We ran r²SCAN on Ag₃Au₃In₂ (No. 5) (+1% (001) biaxial strain) and found that its mean in-plane stress (negative in compression) is 0.756 GPa.
We ran r²SCAN on GeNi₂Si (No. 129) (+1.5% (001) biaxial strain) and found that its mean in-plane stress (negative in compression) is 3.698 GPa.